Calculations on ordered In0.4Ga0.6P in Imm2 with GFN1-xTB (tight binding) yield a unit cell volume (20 atoms) of 473.0 Å³ and a volume per atom of 23.65 Å³. With DFT (PBE), we obtain for Hf2Ta3WC6 in C2 a unit cell volume of 275.3 Å³ and a number of formula units Z of 2. Calculations on PtCu3H in Pm-3m with DFT (r2SCAN) yield a unit cell volume of 52.20 Å³ and a number of atoms in the cell of 5. Calculations on C26H26Br2CuN6O2S2 in P-1 with r²SCAN+rVV10 yield a unit cell volume of 656.5 Å³, a number of atoms in the cell of 65 and a volume per atom of 10.10 Å³. With DFT (PBE), we obtain for HfTaSi4 in F222 a unit cell volume of 368.9 Å³ and a number of atoms in the cell of 24. Calculations on ReP2H8Br6 in Fm-3m with r²SCAN+rVV10 yield a unit cell volume (Z = 4) of 1274 Å³. Calculations on SnSi2 in I-4m2 with DFT (r2SCAN) yield a unit cell volume of 295.3 Å³ and a number of formula units Z of 4. With DFT (r2SCAN), we obtain for SrCaMg2Ag4 in Pmm2 a unit cell volume of 195.6 Å³, a number of formula units Z of 1 and a volume per atom of 24.45 Å³. With PET-OMat-S (machine-learned potential), we obtain for CsKZnPb in Ama2 a unit cell volume of 689.6 Å³, a number of atoms in the cell of 16 and a volume per atom of 43.10 Å³. Calculations on NdPt2Pb in P63/mmc with DFT (r2SCAN) yield a unit cell volume of 176.6 Å³, a number of atoms in the cell of 8 and a volume per atom of 22.08 Å³. Calculations on Cd3Hg2Se5 in I-4m2 with DFT (PBEsol) yield a unit cell volume of 571.3 Å³ and a number of formula units Z of 2. Calculations on SnZrO3 in Pm-3m with DFT (PBEsol) yield a unit cell volume of 70.47 Å³, a number of atoms in the cell of 5 and a volume per atom of 14.09 Å³. With RPBE, we obtain for BeZn3S3Se in R3m a unit cell volume (hexagonal axes) of 492.9 Å³, a number of atoms in the cell of 24 and a volume per atom of 20.54 Å³. With MACE-MPA-0 (machine-learned potential), we obtain for Cr5Ir in P4/mmm a unit cell volume of 74.62 Å³ and a number of formula units Z of 1. Calculations on Na6MnP4 in P63mc with DFT (PBE) yield a unit cell volume (22 atoms) of 499.0 Å³. With DFT (PBEsol), we obtain for LiAgPtSn in F-43m a unit cell volume (Z = 4) of 261.3 Å³ and a volume per atom of 16.33 Å³. Calculations on Li3Au3HF5 in Cm with hybrid DFT (HSE06) yield a unit cell volume of 296.6 Å³ and a number of formula units Z of 2. Calculations on ZnIn2S4 (ZIS) in Fmm2 with DFT (r2SCAN) yield a unit cell volume (Z = 4) of 679.4 Å³. With DFT (PBE), we obtain for Ga4PAs3 in I-42m a unit cell volume of 367.5 Å³, a number of formula units Z of 2 and a volume per atom of 22.97 Å³. Calculations on orthorhombic BaCl2 in Pnma with DFT (r2SCAN) yield a unit cell volume of 355.8 Å³ and a number of atoms in the cell of 12. With DFT (r2SCAN), we obtain for BeCd2S2Se in Imm2 a unit cell volume (Z = 2) of 267.9 Å³. Calculations on SiC in Pm with DFT (PBE) yield a unit cell volume (16 atoms) of 176.6 Å³. Calculations on CuZnO2 in P3m1 with DFT-LDA yield a unit cell volume (Z = 1) of 44.04 Å³. With DFT (r2SCAN), we obtain for CrRuRhGa in F-43m a unit cell volume of 213.9 Å³ and a number of formula units Z of 4. With PBE+D3, we obtain for YSAG (yttrium scandium aluminum garnet) a unit cell volume of 1878 Å³ and a number of formula units Z of 8. Calculations on LuY2O4F in C2/m with hybrid DFT (HSE06) yield a unit cell volume of 453.8 Å³ and a number of atoms in the cell of 32. With DFT (PBEsol), we obtain for TaVWN3 in Amm2 a unit cell volume of 116.7 Å³, a number of formula units Z of 2 and a volume per atom of 9.725 Å³. Calculations on GeSiB2As4O13 in P1 with hybrid DFT (HSE06) yield a unit cell volume of 388.7 Å³ and a number of atoms in the cell of 21. With vdW-DF-C09, we obtain for Ge2Si3C3Sn2 in P3m1 a unit cell volume (Z = 1) of 165.0 Å³. With DFT (r2SCAN), we obtain for t-sodium thiophosphate a unit cell volume (Z = 2) of 341.0 Å³. With DFT (PBEsol), we obtain for spinel ZnGa2O4 in Fd-3m a unit cell volume of 582.7 Å³, a number of formula units Z of 8 and a volume per atom of 10.40 Å³. Calculations on CoPdPt2N in P4/mmm with DFT (r2SCAN) yield a unit cell volume of 65.86 Å³ and a number of formula units Z of 1.